Calculated properties

We ran r²SCAN+rVV10 on Cs₄AgSb₂Cl₁₂ [R3̄m] and found that its states at the Fermi level per eV per atom of its element (Ag 4d) is 0.62, its states at the Fermi level per eV per atom of its element (Sb 5s) is 0.46, its states at the Fermi level per eV per atom of its element (Sb 5p) is 0.018 and its states at the Fermi level per eV per atom of its element (Cl 3p) is 0.24.